r²SCAN gives VCrB3 [Cmcm] an elastic constant (C44) of 245 GPa, an elastic constant (C55) of 215 GPa and an elastic constant (C66) of 189 GPa.
r²SCAN predicts that Sr2Al2Si3 [C2/m] has an elastic constant (C11) of 106 GPa, an elastic constant (C12) of 24.6 GPa, an elastic constant (C13) of 27.9 GPa, an elastic constant (C22) of 94.6 GPa, an elastic constant (C23) of 40.5 GPa and an elastic constant (C33) of 101 GPa.
r²SCAN gives W5Cr [Cmmm] an elastic constant (C11) of 511 GPa, an elastic constant (C12) of 222 GPa, an elastic constant (C13) of 200 GPa, an elastic constant (C22) of 507 GPa, an elastic constant (C23) of 191 GPa and an elastic constant (C33) of 539 GPa.
r²SCAN gives K4LiNp3O12 [Im-3m] an elastic constant (C11) of 161 GPa, an elastic constant (C12) of 39.8 GPa and an elastic constant (C44) of 35.9 GPa.
r²SCAN gives Mg2AgGa3 [Pmm2] an elastic constant (C11) of 78.4 GPa, an elastic constant (C12) of 46.7 GPa, an elastic constant (C13) of 38.8 GPa, an elastic constant (C22) of 104 GPa, an elastic constant (C23) of 65.0 GPa and an elastic constant (C33) of 122 GPa.
r²SCAN predicts that Ni4RuZn5 [Pmmm] has an elastic constant (C11) of 255 GPa, an elastic constant (C12) of 159 GPa, an elastic constant (C13) of 122 GPa, an elastic constant (C22) of 194 GPa, an elastic constant (C23) of 164 GPa and an elastic constant (C33) of 239 GPa.
r²SCAN predicts that Y2Pt2Sn [P4/mbm] has an elastic constant (C11) of 151 GPa, an elastic constant (C12) of 91.8 GPa, an elastic constant (C13) of 89.8 GPa, an elastic constant (C33) of 144 GPa, an elastic constant (C44) of 49.5 GPa and an elastic constant (C66) of 45.6 GPa.
r²SCAN gives LaCrZr2N4 [Cmcm] an elastic constant (C44) of 91.0 GPa, an elastic constant (C55) of 110 GPa and an elastic constant (C66) of 128 GPa.
r²SCAN gives Y4Ru3Cu [P4/mmm] an elastic constant (C11) of 173 GPa, an elastic constant (C12) of 85.0 GPa, an elastic constant (C13) of 67.2 GPa, an elastic constant (C33) of 183 GPa, an elastic constant (C44) of 40.1 GPa and an elastic constant (C66) of 59.2 GPa.
r²SCAN gives LaSi3N5 [P212121] an elastic constant (C44) of 103 GPa, an elastic constant (C55) of 98.8 GPa and an elastic constant (C66) of 127 GPa.
r²SCAN predicts that Ag3GeP7 [P21/m] has an elastic constant (C46) of -11.1 GPa.
r²SCAN+rVV10 predicts that SrLa2Bi9 [P4/mmm] has an elastic constant (C11) of 66.7 GPa, an elastic constant (C12) of 49.9 GPa, an elastic constant (C13) of 48.2 GPa, an elastic constant (C33) of 65.8 GPa, an elastic constant (C44) of 22.5 GPa and an elastic constant (C66) of 25.6 GPa.
r²SCAN predicts that LaAg2Au2 [C2/m] has an elastic constant (C44) of 4.9 GPa, an elastic constant (C55) of 29.9 GPa, an elastic constant (C66) of 25.7 GPa, an elastic constant (C15) of -3.7 GPa, an elastic constant (C25) of -15.3 GPa and an elastic constant (C35) of -0.3 GPa.
r²SCAN predicts that NbPd2Au2 [C2/m] has an elastic constant (C11) of 296 GPa, an elastic constant (C12) of 174 GPa, an elastic constant (C13) of 130 GPa, an elastic constant (C22) of 265 GPa, an elastic constant (C23) of 165 GPa and an elastic constant (C33) of 270 GPa.
r²SCAN+rVV10 and r²SCAN gives germanium(II) oxide [Pmn21] an elastic constant (C44) of 22.1 GPa, an elastic constant (C55) of 56.2 GPa and an elastic constant (C66) of 10.0 GPa.
r²SCAN+rVV10 predicts that AgAlTeS [Cc] has an elastic constant (C46) of -2.3 GPa.
r²SCAN+rVV10 gives Ba3P3I2 [Pnma] an elastic constant (C11) of 54.1 GPa, an elastic constant (C12) of 24.6 GPa, an elastic constant (C13) of 17.8 GPa, an elastic constant (C22) of 53.4 GPa, an elastic constant (C23) of 15.4 GPa and an elastic constant (C33) of 62.4 GPa.
r²SCAN predicts that BaGa5 [P6/mmm] has an elastic constant (C11) of 62.3 GPa, an elastic constant (C12) of 54.3 GPa, an elastic constant (C13) of 21.7 GPa, an elastic constant (C33) of 86.8 GPa and an elastic constant (C44) of 14.8 GPa.
r²SCAN gives KAg2PSeS3 [Cm] an elastic constant (C44) of 10.2 GPa, an elastic constant (C55) of 17.1 GPa, an elastic constant (C66) of 12.4 GPa, an elastic constant (C15) of 0.1 GPa, an elastic constant (C25) of 1.3 GPa and an elastic constant (C35) of 0.4 GPa.
r²SCAN predicts that ordered Sr0.8Ca0.2 [R-3m] has an elastic constant (C11) of 29.7 GPa, an elastic constant (C12) of 7.2 GPa and an elastic constant (C33) of 30.1 GPa.
r²SCAN predicts that Fe6ZnP4 [Amm2] has an elastic constant (C44) of 96.3 GPa, an elastic constant (C55) of 75.6 GPa and an elastic constant (C66) of 69.2 GPa.
r²SCAN gives Ta5Pt [C2/m] an elastic constant (C44) of 94.2 GPa, an elastic constant (C55) of 86.4 GPa, an elastic constant (C66) of 88.2 GPa, an elastic constant (C15) of -8.5 GPa, an elastic constant (C25) of -0.2 GPa and an elastic constant (C35) of 16.0 GPa.
r²SCAN+rVV10 gives CrTa4Se4 [Pbam] an elastic constant (C11) of 36.9 GPa, an elastic constant (C12) of 10.7 GPa, an elastic constant (C13) of 19.3 GPa, an elastic constant (C22) of 36.3 GPa, an elastic constant (C23) of 11.0 GPa and an elastic constant (C33) of 294 GPa.
r²SCAN gives Ba8PtSi2O14 [C2/m] an elastic constant (C11) of 161 GPa, an elastic constant (C12) of 59.6 GPa, an elastic constant (C13) of 59.5 GPa, an elastic constant (C22) of 122 GPa, an elastic constant (C23) of 44.9 GPa and an elastic constant (C33) of 141 GPa.
r²SCAN gives La3Ag2Al4 [C2/m] an elastic constant (C46) of -2.0 GPa.
r²SCAN predicts that barium monogermanide [Cmcm] has an elastic constant (C44) of 11.6 GPa, an elastic constant (C55) of 40.9 GPa and an elastic constant (C66) of 16.5 GPa.
r²SCAN+rVV10 gives K2C4O2S2·2H2O [P21/c] an elastic constant (C44) of 11.9 GPa, an elastic constant (C55) of 11.1 GPa, an elastic constant (C66) of 8.4 GPa, an elastic constant (C15) of 2.2 GPa, an elastic constant (C25) of 4.4 GPa and an elastic constant (C35) of -0.1 GPa.
r²SCAN+U predicts that TiV15O24 [P1] has an elastic constant (C24) of 9.3 GPa, an elastic constant (C25) of -5.5 GPa, an elastic constant (C26) of 8.0 GPa, an elastic constant (C34) of 4.3 GPa, an elastic constant (C35) of 7.9 GPa and an elastic constant (C36) of 4.1 GPa.
r²SCAN+rVV10 gives C3H6AuIN2S [P21/c] an elastic constant (C11) of 18.0 GPa, an elastic constant (C12) of 9.1 GPa, an elastic constant (C13) of 12.7 GPa, an elastic constant (C22) of 25.3 GPa, an elastic constant (C23) of 13.5 GPa and an elastic constant (C33) of 21.1 GPa.
r²SCAN+rVV10 predicts that C8H20N6NiS2 [P-1] has an elastic constant (C24) of -0.8 GPa, an elastic constant (C25) of -1.6 GPa, an elastic constant (C26) of 7.2 GPa, an elastic constant (C34) of -0.6 GPa, an elastic constant (C35) of 16.3 GPa and an elastic constant (C36) of -1.2 GPa.
r²SCAN+rVV10 predicts that I [Immm] has an elastic constant (C11) of 173 GPa, an elastic constant (C12) of 19.1 GPa, an elastic constant (C13) of -0.4 GPa, an elastic constant (C22) of 27.5 GPa, an elastic constant (C23) of 3.6 GPa and an elastic constant (C33) of 18.9 GPa.
r²SCAN gives Ti3WRu2 [P4/mmm] an elastic constant (C11) of 372 GPa, an elastic constant (C12) of 157 GPa, an elastic constant (C13) of 140 GPa, an elastic constant (C33) of 363 GPa, an elastic constant (C44) of 91.3 GPa and an elastic constant (C66) of 86.6 GPa.